PBEsol+DMFT predicts that Cr1 Mo3 V8 in C2/m has an electronic heat capacity coefficient γ of 38.06 mJ/(mol K²). DFT (r2SCAN) gives Heusler LiNi₂Sn an energy above hull of 20 meV/atom, a cohesive energy of 3.76 eV/atom, a states at Fermi level of 0.57 per eV per atom, an unenhanced Sommerfeld coefficient of 5.40 mJ/(mol K²), a density of 7.69 g/cm³ and a formation energy with spin-orbit coupling of -0.221 eV/atom. r2SCAN, quasi-harmonic to first order, at constant pressure, with the electrons' part, if any predicts that calcite-type GaBO3 in R-3c has a heat capacity at constant pressure at 300 K by r2SCAN of 76.0 J/(mol K). DFT (r2SCAN) predicts that Cu8AuSe6 in R-3 has an energy above hull of 86 meV/atom, a cohesive energy of 3.41 eV/atom, a states at Fermi level of 0.45 per eV per atom, an unenhanced Sommerfeld coefficient of 16.1 mJ/(mol K²), a density of 7.18 g/cm³ and a formation energy with spin-orbit coupling of -0.094 eV/atom.